Simulation summary

hybrid DFT (HSE06) predicts that MnRb2S2 (space group No. 72) has a calculated direct band gap of 3.61 eV.

SCAN+rVV10 gives PtIr2Hf (space group No. 65) a N(E) within ~0.4 eV of E_F of 0.379 states/eV per atom.

r2SCAN+rVV10 predicts that Bi2GeS4 (space group R-3m) has a calculated monolayer bandgap E_g of 1.14 eV, a calculated lowest single-layer direct bandgap of 1.38 eV and a calculated E_g (monolayer, with SOC) of 0.73 eV.

DFT (r2SCAN) gives V7Ga (space group I4/mmm) a position of the reflectivity dip of 460 nm and a reflectivity at the dip wavelength of 49 %.

DFT (r2SCAN) gives Ga2SrBaSi2 (space group No. 164) a T_c using a Morel–Anderson pseudopotential μ* of 0.10 of 8.6 K and a T_c using a Morel–Anderson pseudopotential μ* of 0.16 of 6.7 K.

DFT (r2SCAN) gives TaNbOs8 (space group Pm) a calculated band gap E_g of 0.00 eV.

hybrid DFT (HSE06) gives IrCo4S8 (space group No. 12) a size of the largest magnetic moment inside any iridium atomic sphere of 0.42 μB.

DFT (r2SCAN) gives Ag3Mg3Sc2 (space group No. 160) a calculated band gap E_g of 0.00 eV.

r2SCAN+rVV10 and r2SCAN gives LaKGeSe4 (space group No. 4) a hole Fröhlich parameter α_h of 2.37, a polaronic binding energy of a hole of 50 meV and an average LO phonon energy of 20 meV.

r2SCAN+rVV10 gives ScPSe3S (space group P-1) a modulus of rigidity of 14.1 GPa, an E of 34.6 GPa, a Poisson's ratio σ of 0.23, a density of 3.86 g cm⁻³, an inverse volume compressibility of 18.2 GPa and a universal elastic anisotropy index of 3.1.

DFT (r2SCAN) predicts that Pt3Ti2Zr3 (space group No. 193) has an EFG tensor eigenvalue V_zz for Zr of -3.98 ×10²¹ V/m², a η_Q(Zr) of 0.17, a magnitude of C_Q(Zr) of 16.9 MHz, a highest-frequency Zr NQR line of 5.05 MHz, an EFG tensor eigenvalue V_zz for Ti of 2.07 ×10²¹ V/m² and a η_Q(Ti) of 0.00.

r2SCAN+rVV10 gives ZnPt(NH3)4(C2O4)2·4H2O (space group No. 71) a volume per atom of 9.0 Å^3/atom.

DFT (r2SCAN) predicts that Cu3O2 (space group No. 65) has a density of 4.77 g cm⁻³ and a cohesive energy (E_coh) of 4.02 eV/atom.

r2SCAN+rVV10 predicts that V5IrTe12 (space group No. 8) has a partial DOS of Ir 5d states at E_F per eV and Ir atom of 0.18, a partial DOS of V 3d states at E_F per eV and V atom of 0.49, a partial DOS of Te 5s states at E_F per eV and Te atom of 0.006 and a partial DOS of Te 5p states at E_F per eV and Te atom of 0.27.

DFT (r2SCAN) gives Pd4MgY (space group No. 216) an enthalpy of formation of -0.70 eV/atom.

r2SCAN+rVV10 predicts that needle-like HfSrSe3 (space group No. 62) has a shortest Hf–Se bond length of 2.64 angstrom and a shortest Sr–Se bond length of 3.07 angstrom.